| Compound | Space group | Theory | Remark | Result |
|---|---|---|---|---|
| Pb | I4_1/amd, No. 141 | PBEsol | - | volume of the unit cell (4 atoms) 124.8 Å³ |
| C1 Sc4 Se3 | Cmmm, No. 65 | HSE06 | - | volume of the unit cell 293.1 Å³; number of atoms in the cell 16 |
| cubic PbHfO3 | - | rSCAN | - | volume of the unit cell 69.67 Å³; number of atoms in the cell 5 |
| ordered AlP0.5As0.25Sb0.25 | Pmm2, No. 25 | PET-OMAD-S+D3(BJ) (machine-learned potential) | - | volume of the unit cell (8 atoms) 178.6 Å³ |
| Co1 Ge2 Ru3 Si2 | Pm, No. 6 | MACE-MPA-0 (machine-learned potential) | - | volume of the unit cell (Z = 1) 111.7 Å³ |
| TaVIn | Imma | HSE06 | - | volume of the unit cell 206.9 Å³; number of formula units Z 4 |
| CaF2-type Si2Ni | - | PBEsol | - | volume of the unit cell 156.7 Å³; number of formula units Z 4 |
| Ta8Ru | I4/mmm | r2SCAN | - | volume of the unit cell (18 atoms) 314.1 Å³ |
| S1 Sb4 Se1 Te4 | Pm, No. 6 | LDA | - | volume of the unit cell 287.0 Å³; number of formula units Z 1 |
| B3 MgSe | - | r2SCAN+rVV10 | - | volume of the unit cell (8 atoms) 208.3 Å³; volume per atom 26.04 Å³ |
| K1 O5 Rb1 Sr1 W1 | C2/m, No. 12 | r2SCAN | - | volume of the unit cell 598.0 Å³; number of formula units Z 4; volume per atom 16.61 Å³ |
| Al4 Ga1 N2 P3 | I-4m2, No. 119 | PBEsol | - | volume of the unit cell 313.8 Å³; number of formula units Z 2 |
| SrTe3 | P4/mbm | HSE06 | doubtful: the cell's symmetry or starting geometry may have kept it from a lower structure | volume of the unit cell (Z = 2) 259.7 Å³ |
| Au2IrO3 | C2/m | r2SCAN | - | volume of the unit cell 338.4 Å³; number of atoms in the cell 24 |
| SnSiGe2 | P-4m2 | PET-OMat-S (machine-learned potential) | - | volume of the unit cell (4 atoms) 102.7 Å³ |
| Cd1 O4 Si1 Zn1 | I2_12_12_1, No. 24 | PBEsol | - | volume of the unit cell (28 atoms) 349.5 Å³ |
| Co3 P4 Si2 | P2_1/c, No. 14 | r2SCAN | - | volume of the unit cell 232.0 Å³; number of atoms in the cell 18; volume per atom 12.89 Å³ |
| ordered SrTe0.5Se0.5 | P4/mmm, No. 123 | r2SCAN | - | volume of the unit cell (4 atoms) 123.7 Å³ |
| Sc3N (scandium nitride) | P6_3/mmc, No. 194 | r2SCAN | - | volume of the unit cell 432.5 Å³; number of formula units Z 6 |
| Na2 O7 P2 Pd1 | C2/c, No. 15 | r2SCAN | - | volume of the unit cell (Z = 4) 620.2 Å³; volume per atom 12.92 Å³ |
| C1 Ge1 Si1 | Imm2, No. 44 | PET-OMat-S (machine-learned potential) | - | volume of the unit cell (Z = 4) 173.9 Å³; volume per atom 14.49 Å³ |
| NaBeP (sodium beryllium phosphide) | P6_3/mmc, No. 194 | r2SCANh | - | volume of the unit cell (6 atoms) 102.2 Å³; volume per atom 17.03 Å³ |
| Rb2NaCoF6 | Fm-3m | r2SCAN | - | volume of the unit cell 587.9 Å³; number of formula units Z 4 |
| Cl1 Cs1 F2 | I4/mcm, No. 140 | r2SCAN | - | volume of the unit cell 372.5 Å³; number of formula units Z 4 |